Calculated properties

crystal  space group  method  result
MnAlB  Cmcm, #63  DFT (r2SCAN)  unit cell volume (12 atoms) 126.0 Å³
Mn4Co8InGe3  Pm-3m, #221  DFT (r2SCAN)  unit cell volume 190.1 Å³; number of atoms in the cell 16
cubic BaF2  Fm-3m, #225  revTPSS  unit cell volume 242.0 Å³; number of formula units Z 4
VCdBr4  C2/m, #12  HSE06+D3(BJ)  unit cell volume (Z = 2) 315.0 Å³
Ag3In3N2Bi2  P4mm  DFT (PBEsol)  unit cell volume 205.5 Å³; number of formula units Z 1
RbKSe  Pnma, #62  DFT (PBEsol)  unit cell volume (Z = 4) 420.7 Å³
HfZrZnIn  I4/mmm  OFR2  unit cell volume (16 atoms) 309.4 Å³
LuCu2O4  I4_1/a, #88  hybrid DFT (HSE06)  unit cell volume 296.5 Å³; number of formula units Z 4
AgLiMnAsTe4  I-4  DFT (r2SCAN)  unit cell volume 501.1 Å³; number of formula units Z 2; volume per atom 31.32 Å³
NaCa4LaN2  R-3m  r²SCAN+rVV10  unit cell volume (hexagonal axes) 685.9 Å³; number of atoms in the cell 24
Rb2CuVCl6  P-3m1, #164  DFT (r2SCAN)  unit cell volume 251.2 Å³; number of atoms in the cell 10
MoTa2NbC4  P4/mmm, #123  DFT (r2SCAN)  unit cell volume (8 atoms) 87.71 Å³; volume per atom 10.96 Å³
Lu3Pt4  R-3  DFT (r2SCAN)  unit cell volume (hexagonal axes, Z = 6) 810.6 Å³
Tl3CuNb2Se12  P2_1/c, #14  r²SCAN-L  unit cell volume (Z = 4) 2008 Å³; volume per atom 27.89 Å³
MgPtPdAl  F-43m, #216  SevenNet-l3i5 (machine-learned potential)  unit cell volume 243.0 Å³; number of atoms in the cell 16; volume per atom 15.19 Å³
CsRbPb2I6  P4/mmm, #123  DFT (PBE)  unit cell volume 525.4 Å³; number of formula units Z 1
ordered Mg0.5Hg0.5Se  I-42d, #122  DFT (PBEsol)  unit cell volume (16 atoms) 438.7 Å³; volume per atom 27.42 Å³
Sn5C3  P-43m, #215  BLYP  unit cell volume 183.0 Å³; number of atoms in the cell 8
Pt2NiGa  P4/mmm, #123  DFT-LDA  unit cell volume (Z = 1) 53.07 Å³
ZnCd3Te4  P-43m, #215  PW91  unit cell volume 271.2 Å³; number of formula units Z 1
orthorhombic Ag2SO4  Fddd, #70  DFT (r2SCAN)  unit cell volume 763.7 Å³; number of atoms in the cell 56; volume per atom 13.64 Å³
Rb3SbTe4  Pnma, #62  r²SCAN+rVV10  unit cell volume 1383 Å³; number of formula units Z 4
Ta3Sn  Pm-3n  DFT-LDA  unit cell volume (Z = 2) 142.9 Å³; volume per atom 17.86 Å³
Ca2TiVO6  P-1, #2  PBE+U  unit cell volume 228.2 Å³; number of atoms in the cell 20